Simulation summary

[GGA-PBEsol] V2ZrScSb2 (space group I4mm, tetragonal): cell volume V = 226.6 Å³, number of atoms in the cell = 12, volume per atom = 18.88 Å³
[GGA-PBEsol] Al2GaN3 (space group I4/mmm, tetragonal): cell volume V = 104.3 Å³, number of formula units Z = 2, volume per atom = 8.691 Å³
[r2SCAN+U] In2FeMnO6 (space group Pmmn, orthorhombic): cell volume V (20 atoms) = 234.6 Å³
[r2SCAN+rVV10] PrTlTe2 (space group R-3m, rhombohedral): cell volume V (hexagonal axes, Z = 3) = 438.4 Å³
[GGA-PBEsol] SnCdAu2Se4 (space group I-42m, tetragonal): cell volume V = 432.6 Å³, number of formula units Z = 2, volume per atom = 27.04 Å³
[r2SCAN+rVV10] Rb2NaTlF6 (space group Fm-3m): cell volume V = 665.2 Å³, number of formula units Z = 4
[GGA-PBEsol] GaIn5Rh4Ru2 (space group I4mm, tetragonal): cell volume V (24 atoms) = 377.6 Å³
[GGA-PBEsol] SrHgAs (space group P-6m2): cell volume V (Z = 1) = 79.69 Å³, volume per atom = 26.56 Å³
[r2SCAN meta-GGA] InCu3Se4 (space group I-42m, tetragonal): cell volume V (16 atoms) = 355.8 Å³, volume per atom = 22.24 Å³
[rVV10] TeAsCl (space group P3m1, trigonal): cell volume V = 82.91 Å³, number of atoms in the cell = 3
[PET-MAD-S 1.6 (machine-learned potential)] Fr2AsOCl4F (space group I4mm, tetragonal): cell volume V (18 atoms) = 495.2 Å³
[GGA-PBEsol] ordered In0.5Ga0.5Sb (space group P3m1, trigonal): cell volume V (4 atoms) = 126.3 Å³
[MACE-MPA-0 (machine-learned potential)] hexagonal Ta2N (space group P-31m, trigonal): cell volume V (9 atoms) = 122.1 Å³
[MACE-MPA-0 (machine-learned potential)] Mn2SrBaO6 (space group Fm-3m, cubic) (remark: not the ground state): cell volume V = 495.7 Å³, number of formula units Z = 4
[PET-OMAD-S (machine-learned potential)] SnHfO4 (space group Cmmm, orthorhombic): cell volume V = 147.6 Å³, number of formula units Z = 2
[DFT-LDA] LaCsS2 (space group R-3m, rhombohedral): cell volume V (hexagonal axes) = 366.7 Å³, number of formula units Z = 3, volume per atom = 30.56 Å³